Calculated properties

crystal, space group, system, method, BEEF-vdW energy relative to the mixture of competing phases [meV per atom]
F4 Mg1 Sr1, C2/c, compare: mixture, BEEF-vdW against the same mixture relaxed again, 38